First-principles data

- CaMn4C3 in P4/mmm: DFT-PBEsol conventional cell volume (8 atoms) 86.72 Å³, volume per atom 10.84 Å³
- Ta5WSb2 in P4/mmm: DFT-r2SCAN conventional cell volume (Z = 1) 147.4 Å³
- S3 Sb1 in P-1: rVV10 conventional cell volume 217.2 Å³, number of atoms in the cell 8
- Au4 In1 Pb1 Ti6 in I4/mmm: MACE-MPA-0 (machine-learned potential) conventional cell volume 435.9 Å³, number of atoms in the cell 24, volume per atom 18.16 Å³
- wurtzite aluminum arsenide in P63mc: DFT (LDA) conventional cell volume 89.27 Å³, number of formula units Z 2
- F6 Li1 Mn2 in Cmmm: r2SCAN+U conventional cell volume (Z = 4) 416.2 Å³, volume per atom 11.56 Å³
- Ag1 Ba2 Cu4 Sb3 in P-4m2: PET-OMat-S (machine-learned potential) conventional cell volume (10 atoms) 233.4 Å³
- InGaAlSb3 in P3m1: PBE+D3(BJ) conventional cell volume 187.0 Å³, number of atoms in the cell 6
- C4 Pb1 Sn1 Ta4 in P3m1: MACE-MPA-0 (machine-learned potential) conventional cell volume 167.1 Å³, number of atoms in the cell 10
- Pb2 S1 Se1 in Pmm2: DFT-PBEsol conventional cell volume 108.5 Å³, number of formula units Z 1
- In2 O7 Rh2 in Fd-3m: DFT-r2SCAN conventional cell volume (Z = 8) 984.7 Å³
- Cu1 Hg1 I1 O6 in C2/m: r2SCAN+rVV10 conventional cell volume (Z = 2) 261.7 Å³, volume per atom 14.54 Å³
- Al3 Co2 Hf1 Ni2 in P-4m2: DFT-r2SCAN conventional cell volume 100.6 Å³, number of atoms in the cell 8
- chalcopyrite zinc silicon phosphide in I-42d: optB86b-vdW conventional cell volume (Z = 4) 305.0 Å³
- aluminium tantalate in C2/c: DFT-r2SCAN (remark: doubtful) conventional cell volume (Z = 4) 229.9 Å³
- Al1 Ga1 Sb2 in Pmn21: PET-OMat-S (machine-learned potential) conventional cell volume (8 atoms) 241.2 Å³, volume per atom 30.15 Å³